With r2SCAN+rVV10, we obtain for Ba2AuGaN (P21/m) an unsigned quadrupole coupling constant (QCC) of N of 0.436 MHz and a highest zero-field quadrupole resonance frequency of the N nuclei of 0.404 MHz. With DFT-PBEsol, we obtain for Pd3Au (Pmm2) a room-temperature resistivity of 18.3 uOhm cm. With hybrid DFT (HSE06), we obtain for Sc6NS2 (P21/c) a calculated bandgap of 0.00 eV. With r2SCAN+rVV10, we obtain for TiAl(101) on MoN(10−11) (δ-MoN structure) a metal–substrate distance of 1.86 Å. With r2SCAN shifted to the HSE06 gap+SOC, we obtain for Bi14O20(SeO4) (P1) a RI at 589 nm (vibration direction 9° from b) of 2.40, an index of refraction at 589 nm along a principal axis tilted 7° from a of 2.40 and a 589 nm index of refraction with vibration direction nearly normal to (001) of 2.42. With r2SCAN+rVV10 with HSE06 band edges, we obtain for the WSeTe/PtSeTe vdW heterojunction (remark: this method failed a lab check: barrier for holes) a ΔEv (bottom layer relative to the top layer) of -0.070 eV. Calculations on gamma′-Pt3Al ((001) in-plane biaxial strain of -3.6%) with OFR2 yield an atomic volume of 14.1 Å3/atom. With r2SCAN+rVV10 with HSE06 band edges, we obtain for h-BN monolayer supported on Ru (10-10) an electron barrier height of 2.332 eV and a hole barrier height of 3.289 eV. With r2SCAN+rVV10, we obtain for a LiZnP (110)/Ge (110) junction, lattice match 2 an interface separation energy of 1.42 J/m², a shortest distance across the interface of 2.42 Å and an interfacial dipole of -1.02 eV. With DFT (r2SCAN), we obtain for Fe3Se4S2 (Pm) an average Fe Bader charge of 0.69 e, an average Se Bader charge of -0.26 e and an average S Bader charge of -0.51 e. Calculations on a MgI2 (01-11)/Si3Ge (112) [diamond structure (110)] stack with r2SCAN+rVV10 with HSE06 band edges yield a ΔEv (film relative to the substrate) of -1.35 eV and a ΔEc (film relative to the substrate) of 1.97 eV. Calculations on PuZn3As3 (R-3) with DFT (r2SCAN) yield a me* (DOS) of 15 m_e, an effective density of states for electrons at T = 300 K of 1.5e+21 cm^-3, an energy of the next same-spin conduction band above the lowest conduction band of 0.00 eV, an effective mass (holes) of 0.25 m_e, a mdh* of 0.38 m_e and a Nv at 300 K of 5.8e+18 cm^-3. Calculations on Ba2SrMgO (P4/mmm) with r2SCAN+rVV10 yield a zz component of the O electric-field-gradient tensor in its principal axis system of -0.79 ×10²¹ V/m², an EFG asymmetry parameter η at the O site of 0.00, an unsigned quadrupole coupling constant (QCC) of O of 0.491 MHz and a highest zero-field quadrupole resonance frequency of the O nuclei of 0.147 MHz. With DFT-PBEsol, we obtain for GaAlP2 (R-3m) (+2% biaxial strain in the (0001) plane) an atomic volume of 21.2 Å3/atom. With DFT (r2SCAN), we obtain for Cs2LiAgF6 (P-3m1) an E_VBM − E_VBM(opposite spin) of 0.89 eV and a spin splitting between the conduction band edges of 4.93 eV. With DFT (r2SCAN), we obtain for Sr5Rh14B10 (Fmmm) an elastic constant C11 of 332 GPa, an elastic constant C12 of 111 GPa, an elastic constant C13 of 102 GPa, an elastic constant C22 of 298 GPa, an elastic constant C23 of 115 GPa and an elastic constant C33 of 365 GPa. With r2SCAN+rVV10, we obtain for BaLu2Te4 (Pnma) (at 600 K) an a-axis κph within one 100 nm crystallite of 0.59 W/(m·K), a κL along b in a single 100 nm grain of 1.1 W/(m·K) and an intragrain lattice thermal conductivity along c for a grain size of 100 nm of 0.67 W/(m·K). Calculations on CA6 (P63mc) with DFT (r2SCAN) yield a band center of the strongest IR absorption of 629 cm-1, an IIR of the strongest band of 3353 km/mol, a total IR intensity of 25101 km/mol and a maximum polar-mode LO frequency ωLO of 923 cm-1. With optB86b-vdW, we obtain for Mg10Si3O14(OH)4 (Pnn2) a calculated bandgap of 5.19 eV. Calculations on LaAlY2Ag4 (P4/mmm) (periodic 1/1 multilayer) with DFT (r2SCAN) yield an atomic volume of 22.6 Å3/atom. With r2SCAN+rVV10, we obtain for a RbLaO2 (0001)/cubic HfO2 (111) junction an interface separation energy of 0.25 J/m², a shortest distance across the interface of 3.32 Å and an interfacial dipole of -1.45 eV. Calculations on TiAlC2 (P3m1) (at the lattice parameters of WAlC2) with LAK yield a magnetization M of 0.25 μ_B/atom. Calculations on NaMnS2 (Pmn21) with r2SCAN shifted to the HSE06 gap yield an a-axis refractive index at 589 nm of 3.69, an index of refraction along b at a wavelength of 589 nm of 2.93 and a nc(589 nm) of 2.51. Calculations on H4PbAsCl3 (R3) with DFT-PBEsol yield a formation energy from the elements of -0.46 eV per atom. Calculations on MgPb2Sn2Te5 (Imm2) with DFT (r2SCAN) yield a lowest optical phonon frequency at Γ (imaginary shown as negative) of -48.49 cm-1. Calculations on RbK2CoO4 (I-42m) with r2SCAN+U shifted to the HSE06 gap yield a calculated absorption onset energy minus bandgap of 0.02 eV, a direct absorption edge (α = 10 μm⁻¹) of 2.47 eV, a direct optical absorption coefficient α at λ = 589 nm of 0.00 per μm and an ideal solar cell efficiency for a 0.5 μm thick absorber with direct absorption only of 13.8 %. With DFT (r2SCAN), we obtain for Nb2Co3Zn (P63/mmc) a bulk elastic modulus of 182 GPa. With HSE06+D3(BJ), we obtain for Sb4Se4TeS (P2/m) an atomic volume of 25.7 Å3/atom. Calculations on FeGe(BO3)2 (P-1) with r2SCAN+U yield a Fe 3d electron count per atom (filled states) of 6.2, a centre of gravity of the occupied Fe 3d states with respect to the top of the valence band of -3.22 eV, a Ge 4s electron count per atom (filled states) of 0.6, a centre of gravity of the occupied Ge 4s states with respect to the top of the valence band of -10.30 eV, a Ge 4p electron count per atom (filled states) of 1.0 and a centre of gravity of the occupied Ge 4p states with respect to the top of the valence band of -7.30 eV. Calculations on F on Se's site in CdBeSe2 (Pna21) (site 4a at 0.11 0.15 0.6) with r2SCAN with HSE06 band edges yield a luminescence band width at 300 K for capture of a hole by the defect with charge -1 of 0.39 eV. Calculations on Zr3O (R32) with DFT (r2SCAN) yield a linear strain along a (%) per 1% increase in volume of 0.34 and a percent c-axis strain at 1% volumetric strain of 0.33. Calculations on calcium silicofluoride (Fm-3m) with PET-MAD-S 1.6 (machine-learned potential) yield a longitudinal wave velocity of the polycrystalline aggregate of 6.580 km s⁻¹, a S-wave velocity of the polycrystalline material of 3.366 km s⁻¹ and a θD from elastic constants of 452.6 K.